Calculated properties

Crystal & Space group & Theory & Result \\
\hline
Cu₄EuP₃ & #123 & r2SCAN meta-GGA & quadrupole coupling size (Cu) 6.21 MHz; highest NQR line (Cu) 3.24 MHz \\
ZrNi2Ga5 & I4/mmm & r2SCAN meta-GGA & quadrupole coupling size (Ni) 0.937 MHz; highest NQR line (Ni) 0.468 MHz \\
YLaSbO₂ & #107 & r2SCAN meta-GGA & quadrupole coupling size (O) 0.790 MHz; highest NQR line (O) 0.230 MHz \\
Cs3RbK2H6 & C2/m & r2SCAN+rVV10 & quadrupole coupling size (K) 1.34 MHz; highest NQR line (K) 0.669 MHz \\
Bi3TiNbO9 & I4mm & r2SCAN meta-GGA & quadrupole coupling size (Nb) 40.0 MHz; highest NQR line (Nb) 6.66 MHz \\
Ra4Fe2S4I5 & I4/m & r2SCAN+rVV10 & quadrupole coupling size (S) 7.90 MHz; highest NQR line (S) 3.96 MHz \\
OsRuEuP₂ & #119 & r2SCAN meta-GGA & quadrupole coupling size (Ru) 63.8 MHz; highest NQR line (Ru) 19.1 MHz; field gradient Vzz (P) 0.74 ×10²¹ V/m² \\
melilite-type CoCa₂Si₂O₇ & - & r2SCAN+U & quadrupole coupling size (Co) 10.5 MHz; highest NQR line (Co) 2.26 MHz; field gradient Vzz (Si) 3.74 ×10²¹ V/m²; field gradient's asymmetry (Si) 0.89 \\
α-CaAlF5 & C2/c & r2SCAN meta-GGA & quadrupole coupling size (Al) 8.41 MHz; highest NQR line (Al) 2.26 MHz \\
K2CuF5 & P4/mmm & r2SCAN meta-GGA & quadrupole coupling size (Cu) 42.8 MHz; highest NQR line (Cu) 21.4 MHz \\
Ag₃InAs₂O₈ & #12 & r2SCAN meta-GGA & quadrupole coupling size (As) 17.8 MHz; highest NQR line (As) 9.95 MHz \\
AlZnCu₄TiSc & #123 & r2SCAN meta-GGA & quadrupole coupling size (Ti) 0.420 MHz; highest NQR line (Ti) 0.090 MHz; field gradient Vzz (Cu) -0.26 ×10²¹ V/m²; field gradient's asymmetry (Cu) 0.24; quadrupole coupling size (Cu) 1.37 MHz; highest NQR line (Cu) 0.689 MHz \\
Zn₂EuSrO₂S₂ & #156 & r2SCAN meta-GGA & quadrupole coupling size (Eu) 417 MHz; highest NQR line (Eu) 125 MHz \\
GdRbSiSe₄ & #4 & r2SCAN+rVV10 & quadrupole coupling size (Gd) 219 MHz; highest NQR line (Gd) 119 MHz; field gradient Vzz (Si) -0.82 ×10²¹ V/m²; field gradient's asymmetry (Si) 0.64 \\
ZnPd₂Am₂ & #71 & r2SCAN meta-GGA & quadrupole coupling size (Zn) 19.5 MHz; highest NQR line (Zn) 5.21 MHz \\
CrCuSbO₆ & #102 & r2SCAN+U & quadrupole coupling size (Cr) 32.6 MHz; highest NQR line (Cr) 16.6 MHz; field gradient Vzz (Sb) 4.99 ×10²¹ V/m²; field gradient's asymmetry (Sb) 0.12; quadrupole coupling size (Sb) 65.5 MHz; highest NQR line (Sb) 19.6 MHz \\